DFT results

r2SCAN predicts that Mo2TcC (space group R-3m) (spin-orbit: if heavy) has a logarithmic mean energy of the phonons that couple in r2SCAN, with any correction for spin-orbit coupling of 13.8 meV, a London penetration depth without defects in r2SCAN, with any correction for spin-orbit coupling of 53 nm, a coherence length without defects in r2SCAN, with any correction for spin-orbit coupling of 15 nm, a spread of the superconducting gap over the Fermi surface in r2SCAN, with any correction for spin-orbit coupling of 30 % and a product of λ and the phonons' mean square energy in r2SCAN, with any correction for spin-orbit coupling of 560 meV².

r2SCAN gives YMg2In3 (space group P4/mmm) (spin-orbit: if heavy) a logarithmic mean energy of the phonons that couple in r2SCAN, with any correction for spin-orbit coupling of 11.5 meV, a London penetration depth without defects in r2SCAN, with any correction for spin-orbit coupling of 50 nm, a coherence length without defects in r2SCAN, with any correction for spin-orbit coupling of 4259 nm and a product of λ and the phonons' mean square energy in r2SCAN, with any correction for spin-orbit coupling of 85 meV².